Computed values

Crystal, Symmetry, Theory, Result
NbNiGe, I4/mmm, SOGGA, unit cell volume (Z = 4) 167.1 Å³
AgBiSe2, P21/m, r²SCAN+rVV10, volume of the conventional unit cell (Z = 2) 213.2 Å³
La7Ir3, P63mc, r²SCAN, volume of the conventional unit cell 591.2 Å³; number of formula units Z 2
Ca4BiS2I, I4/mmm, vdW-DF-cx, unit cell volume (16 atoms) 448.3 Å³; volume per atom 28.02 Å³